Calculated properties

According to r2SCAN+U, Cr1 F6 In1 Pb1 (P-31c) has an energy above hull of 90 meV/atom, a density of 5.51 g/cm³ and a formation energy with spin-orbit coupling of -2.512 eV/atom.
At the hybrid DFT (HSE06) level, In2 Sn7 (P-31m) (+1% biaxial strain in the (0001) plane) shows a calculated band gap of 0.0 eV.
At the r2SCAN with HSE06 band edges level, the point defect Mg_In in In6 Mo1 O12 (R-3) (in the growth that favours it most) shows a formation energy with Fermi level in mid gap of 1.22 eV.
According to evGW@r2SCAN, CaSeO4 (I41/amd) has a calculated smallest direct gap of 8.119 eV.
At the Boltzmann equation in PET-MAD, on a structure that the potential relaxed and DFT didn't level, Hg1 In2 Te4 (Pmn2_1) (temperature: 300) shows a mean lattice thermal conductivity at 300 K by the Boltzmann equation in a learned potential of 1.60 W/(m K), a lattice thermal conductivity in its best direction at 300 K by the Boltzmann equation in a learned potential of 1.89 W/(m K), a lattice thermal conductivity in its worst direction at 300 K by the Boltzmann equation in a learned potential of 1.17 W/(m K), a ratio of the best direction's lattice thermal conductivity to the worst's at 300 K by the Boltzmann equation in a learned potential of 1.62, a mean lattice thermal conductivity with one isotope of each element at 300 K by the Boltzmann equation in a learned potential of 1.61 W/(m K) and a mean width of the phonons, as a share of their frequency, at 300 K by the Boltzmann equation in a learned potential of 1.46 %.
According to DFT (r2SCAN), ordered In0.5Ga0.5Sn3 (P4/mmm) has an interband ε2 (3 eV) of 7.3 and an interband ε2 (5 eV) of 1.3.
According to r2SCAN+D3(BJ)-ATM, Hf1 La2 Mg1 O6 (C2/m) has a lowest optical phonon at the zone centre (negative if imaginary) of 88.48 cm⁻¹, a mean electronic relative permittivity of 4.386 and a long-wavelength refractive index (mean over directions) of 2.094.
According to DFT (r2SCAN), Ca2 Pd1 Zn7 (P-4m2) has a mean Bader charge (Ca) of 1.41 e, a mean Bader charge (Pd) of -0.81 e and a mean Bader charge (Zn) of -0.29 e.